At the r2SCAN+U+rVV10 level, K₅CrCl₈ in #65 shows a Cr magnetic moment of 2.76 μB.
According to r2SCAN+U, La₃PuO₆Cl₃ in #4 has a Pu magnetic moment of 2.19 μB.
At the r2SCAN+U+rVV10 level, Hg3MnS2F6 in P-3m1 shows a Mn magnetic moment of 2.51 μB.
According to r2SCAN meta-GGA, La₂ZrFe₉ in #166 has a La magnetic moment of -0.38 μB and a Zr magnetic moment of -0.75 μB.
According to r2SCAN meta-GGA, YbSn(PO₄)₂ in #15 has an Yb magnetic moment of 0.18 μB.
At the r2SCAN meta-GGA level, BaMnPuO₆ in #163 shows a Mn magnetic moment of 2.44 μB and a Pu magnetic moment of 2.08 μB.
At the r2SCAN meta-GGA level, ZrMn₁₀Si₂ in #4 shows a Zr magnetic moment of -0.05 μB.
According to r2SCAN meta-GGA, Yb(HF)(BF₄)₂F in #11 has an Yb magnetic moment of 0.98 μB.